Simulation summary

Compound & Space group & System & Theory & Remark & Result \\
\hline
AuCu$_6$Si & P$\bar{6}$m2, No. 187 & - & PBEsol & - & min. optical phonon freq. at Γ (imag. as negative) 78.03 cm^-1; e-ph resistivity at room temperature (I ∥ ab) 11.36 μΩ cm; e-ph resistivity at room temperature (I ∥ c) 6.596 μΩ cm; λ$_e$-ph 0.294; electron mean free path λ (300 K) 13.02 nm \\
Tl$_2$(IO$_3$)$_3$ & P$\bar{1}$, No. 2 & self-localized hole & r2SCAN & - & self-trapping energy 0.83 eV; energy level above the valence band maximum 1.87 eV; lattice deformation energy 1.04 eV \\
amorphous Zn$_{16.1}$In$_{15.3}$Hf$_{9.9}$O$_{58.8}$ & - & - & r2SCAN with HSE06's shift & a learned potential made the glass & refractive index (633 nm) 2.071 \\
scandium sesquitelluride & C2/m, No. 12 & - & r2SCAN+rVV10 & - & DOS at E$_F$ with SOC 0.02 per eV per atom \\
Ca$_3$ZnMnO$_6$ & R$\bar{3}$c, No. 167 & absolute temperature 600 K & r2SCAN+U & - & phonon thermal conductivity (κ$_{ph}$) 2.2 W/(m K); isotopically pure κ$_{ph}$ 2.2 W/(m K); lattice thermal conductivity including grain-boundary scattering (100 nm grains) 2.1 W/(m K); lattice thermal diffusivity 0.66 mm²/s; constant-volume heat capacity 3.37 MJ/(m³ K); heat-capacity-weighted mean anharmonic linewidth relative to frequency (%) 7.2 \\
ScNi$_2$In$_2$ & P$\bar{3}$m1, No. 164 & - & r2SCAN & - & imaginary dielectric function ε$_2$ (interband only) at 3 eV 16; imaginary dielectric function ε$_2$ (interband only) at 5 eV 8.6 \\
hexagonal trititanium aluminide (10$\bar{1}$0)/cubic indium arsenide (110) & - & - & r2SCAN+rVV10 & this method failed a lab check: work of separation & ideal work of separation (W$_{sep}$) 2.20 J/m2 \\
La$_2$PtAuAl$_6$ & P4mm, No. 99 & - & PBEsol + SOC & - & ρ(300 K) 30 μΩ cm \\
Sc$_5$Sb$_3$AsS & Imm2, No. 44 & - & r2SCAN & - & ρ 5.027 g/cm^3; average nearest-neighbour interatomic distance 2.796 angstrom; unit-cell edge length a 3.990 angstrom; lattice parameter b 5.721 angstrom; c-axis length 20.17 angstrom; mean bond length at the As site for 6-fold coordination 2.787 angstrom \\
Ba2SnSbP & P21/m & - & r2SCAN+rVV10 & elastically unstable & elastic constant C$_{44}$ 3.6 GPa; elastic constant C$_{55}$ 9.3 GPa; elastic constant C$_{66}$ 6.7 GPa; elastic constant C$_{15}$ -5.8 GPa; elastic constant C$_{25}$ 2.3 GPa; elastic constant C$_{35}$ 6.1 GPa \\
brookite (titanium(IV) oxide) & - & substitutional N impurity at the O site, Wyckoff position 8c at (0.18, 0.51, 0.35), growth conditions giving the defect its lowest formation energy & r2SCAN with HSE06 band edges & further charges may be stable & E$_f$(q = +3, E$_F$ = E$_{VBM}$) -2.77 eV; E$_f$(q = +2, E$_F$ = E$_{VBM}$) -0.89 eV; E$_f$(q = +1, E$_F$ = E$_{VBM}$) 0.90 eV; E$_f$(q = 0, E$_F$ = E$_{VBM}$) 2.46 eV; E$_f$(q = -1, E$_F$ = E$_{VBM}$) 4.07 eV \\
AgHg$_2$O$_2$(NO$_3$) & Pnma, No. 62 & - & r2SCAN+rVV10 & - & average Bader volume per Ag atom 18.6 Å³; average Bader volume per Hg atom 20.1 Å³; average Bader volume per N atom 5.0 Å³; average Bader volume per O atom 12.4 Å³ \\
BiGaTe & Cm & - & r2SCAN shifted to the HSE06 gap + SOC & - & refractive index extrapolated to infinite wavelength 3.37; electronic dielectric constant 11.4; refractive index at a wavelength of 589 nm 3.77; long-wavelength refractive-index anisotropy 0.500; optical anisotropy Δn (589 nm) 0.142; photon energy at which the direct absorption coefficient reaches 1 μm⁻¹ 0.91 eV \\
Tl$_3$LaS$_3$ & P2$_1$/m, No. 11 & - & a fit to the RPA's screening (on r2SCAN's bands) & - & range-separation parameter 1.17 Å⁻¹ \\
Ti$_5$Al$_2$C$_3$ & R$\bar{3}$m, No. 166 & dilute Rh dopant & r2SCAN & it replaces Al; with a chemical potential of -0.78 eV for the replaced atom & impurity solution energy relative to its pure element -0.31 eV \\
Rb$_3$BrCl$_2$ & Immm, No. 71 & - & r2SCAN+rVV10 & - & rubidium 4p occupation number per atom 6.0; band center ε_4p − E$_{VBM}$ of occupied Rb states -8.51 eV; bromine 4p occupation number per atom 5.8; band center ε_4p − E$_{VBM}$ of occupied Br states -0.27 eV; chlorine 3p occupation number per atom 5.8; band center ε_3p − E$_{VBM}$ of occupied Cl states -0.62 eV \\